orthorhombic MnNiGe
functional: PET-OMat-S (machine-learned potential)
volume of the conventional unit cell: 156.6 Å³
number of formula units Z: 4

ZrTi7(CO3)16 (P-1)
functional: r2SCANh
volume of the conventional unit cell: 847.4 Å³
number of formula units Z: 1
volume per atom: 11.77 Å³

Ta4CN3 (Pm)
functional: TM
volume of the conventional unit cell: 94.52 Å³
number of formula units Z: 1

CsSi<sub>25</sub>As<sub>3</sub> (P3m1, No. 156)
functional: r2SCAN
volume of the conventional unit cell (Z = 1): 614.8 Å³
volume per atom: 21.20 Å³

ordered Zr<sub>0.5</sub>Ti<sub>0.5</sub>O<sub>2</sub> (P-4m2, No. 115)
functional: PBE
volume of the conventional unit cell (6 atoms): 65.18 Å³

CoNbO<sub>4</sub> (P-42<sub>1</sub>m, No. 113)
functional: r2SCAN+U
volume of the conventional unit cell (Z = 2): 123.0 Å³

Pb<sub>3</sub>Se<sub>4</sub> (Pbam, No. 55)
functional: MACE-MPA-0 (machine-learned potential)
volume of the conventional unit cell: 444.2 Å³
number of formula units Z: 2
volume per atom: 31.73 Å³

RbIO<sub>3</sub> (Pmn2<sub>1</sub>, No. 31)
functional: PBEsol
volume of the conventional unit cell: 179.6 Å³
number of formula units Z: 2

NbVMo<sub>2</sub> (Fm-3m, No. 225)
functional: mBEEF
volume of the conventional unit cell: 244.3 Å³
number of atoms in the cell: 16

Sr2OSe (P4/nmm)
functional: PBEsol
volume of the conventional unit cell (Z = 2): 194.0 Å³

tetragonal perovskite SrZrO<sub>3</sub>
functional: PBE
volume of the conventional unit cell (Z = 4): 283.4 Å³

SnMoO<sub>3</sub> (R3m, No. 160)
functional: r2SCAN+rVV10
volume of the conventional unit cell (hexagonal axes): 849.6 Å³
number of atoms in the cell: 60

GaB26As27 (C2)
functional: r2SCAN
volume of the conventional unit cell (Z = 2): 1509 Å³

NaLaTe<sub>2</sub> (R-3m, No. 166)
functional: HSE06
volume of the conventional unit cell (hexagonal axes): 418.2 Å³
number of formula units Z: 3
volume per atom: 34.85 Å³

Ti<sub>2</sub>NbZn (Cmmm, No. 65)
functional: PBEsol
volume of the conventional unit cell (Z = 2): 127.6 Å³

Au2InGaTe4 (I222)
functional: r2SCAN
volume of the conventional unit cell: 512.8 Å³
number of atoms in the cell: 16

orthorhombic MgFeNi2B2 (C222)
functional: PBE
volume of the conventional unit cell (36 atoms): 365.4 Å³

1T-LiTiSe<sub>2</sub>
functional: LDA
volume of the conventional unit cell (Z = 1): 68.57 Å³
volume per atom: 17.14 Å³

CaNiSiN (P4/nmm, No. 129)
functional: r2SCAN
volume of the conventional unit cell: 111.3 Å³
number of formula units Z: 2
volume per atom: 13.91 Å³

Zr<sub>3</sub>Ti<sub>2</sub>Si<sub>3</sub> (P6<sub>3</sub>/mcm, No. 193)
functional: r2SCAN
volume of the conventional unit cell: 280.5 Å³
number of formula units Z: 2

FeNi (R-3m)
functional: PW91
volume of the conventional unit cell (hexagonal axes): 67.95 Å³
number of atoms in the cell: 6

PdHgIn4 (Fd-3m)
functional: PBEsol
volume of the conventional unit cell (96 atoms): 2289 Å³

rock-salt YTe (Fm-3m, No. 225)
functional: PBE
volume of the conventional unit cell: 234.6 Å³
number of atoms in the cell: 8

pyrite-type CoPS
functional: PBEsol
volume of the conventional unit cell: 152.4 Å³
number of formula units Z: 4

GaRhO3 (R-3)
functional: r2SCAN
volume of the conventional unit cell (hexagonal axes): 305.7 Å³
number of formula units Z: 6

Sr2ZrTiO6 (P4mm)
functional: PBE
volume of the conventional unit cell: 135.4 Å³
number of formula units Z: 1
volume per atom: 13.54 Å³

tetragonal PrCo4B4 (P4_2/n)
functional: r2SCAN
volume of the conventional unit cell (Z = 2): 188.3 Å³
volume per atom: 10.46 Å³

RbAgO (P4/nmm, No. 129)
functional: SevenNet-l3i5+D3(BJ) (machine-learned potential)
remark: doubtful: it relaxed to a cell whose proportions differ from the given one's by over 8%
volume of the conventional unit cell (Z = 2): 145.1 Å³

BaSbO3 (C2/m)
functional: HSE06
volume of the conventional unit cell (20 atoms): 302.9 Å³

RaCO<sub>3</sub> (P2<sub>1</sub>/m, No. 11)
functional: r2SCAN+rVV10
volume of the conventional unit cell (Z = 2): 166.0 Å³

Mg<sub>2</sub>TiO<sub>4</sub> (P-3m1, No. 164)
functional: LDA
volume of the conventional unit cell (14 atoms): 156.0 Å³

GaGeI (Cmcm)
functional: r2SCAN+rVV10
volume of the conventional unit cell (12 atoms): 358.9 Å³